compound & symmetry & theory & result \\
\hline
Nb$_2$Se$_5$ & C2/c & r2SCAN meta-GGA & cell volume (Z = 4) 704.4 Å³; volume per atom 25.16 Å³ \\
w-BN & P63mc & DFT (PBE) & cell volume (4 atoms) 23.86 Å³ \\
B$_6$PBi$_3$Sb$_2$ & P3m1 & GAM & cell volume (Z = 1) 220.6 Å³ \\
Al2PAs & P-4m2 & DFT (PBE) & cell volume 88.60 Å³; number of atoms in the cell 4 \\
Ti3Sn & Cmcm & r2SCAN meta-GGA & cell volume (16 atoms) 288.3 Å³; volume per atom 18.02 Å³ \\
Y$_4$GaTe$_3$ & P2/c & DFT (PBEsol) & cell volume 440.8 Å³; number of formula units Z 2; volume per atom 27.55 Å³ \\
In5P3As2 & I-4m2 & GFN1-xTB (tight binding) & cell volume 542.5 Å³; number of formula units Z 2 \\
YAsS2 & Cm & PET-MAD-S 1.6+D3(BJ) (machine-learned potential) & cell volume 427.3 Å³; number of atoms in the cell 16; volume per atom 26.71 Å³ \\
Ag4Zn4Al3GaTe12 & P1 & PET-OMat-S (machine-learned potential) & cell volume 742.7 Å³; number of formula units Z 1 \\
rocksalt magnesium selenide & Fm$\bar{3}$m & r2SCAN meta-GGA & cell volume 163.9 Å³; number of atoms in the cell 8; volume per atom 20.48 Å³ \\
rhombohedral Sb2Te3 & R-3m & PET-OMATPES (a learned potential that was trained on r2SCAN), at its own relaxed structure and not DFT's & cell volume (hexagonal axes) 507.8 Å³; number of atoms in the cell 15 \\
NbTi$_5$C$_6$ & C2/m & DFT (PBEsol) & cell volume (24 atoms) 242.2 Å³ \\